First-principles data

[LDA] Fe₃Co₂Ga (space group C2/m) (remark: another spin order may be lower): total spin moment = 10.31 μB/formula unit
[r²SCAN] LuCuSe₂ (space group P3m1): magnetic moment per formula unit = 0.00 μB
[r²SCAN+D4] Li2NbO3 (space group C2/m): total spin moment per formula unit = 0.00 μB
[HSE06] Co₃Ni₃Ru₂ (space group Pmmm) (remark: another spin order may be lower): total magnetic moment per formula unit = 11.38 μB
[r²SCAN0] Ba₇Sr₈Sn(O₂)₁₆ (space group P1): total spin moment = 0.00 μB/formula unit
[HISS] MgCr₂O₅ (space group Cmcm) (remark: another spin order may be lower): total spin moment per formula unit = 4.0 μB
[r²SCAN] Cs₄LaTaP₄ (space group I222): magnetic moment = 0.00 μB/formula unit
[r²SCAN+U] CsCuO₂ (space group Cmcm): magnetic moment = 0.00 μB per formula unit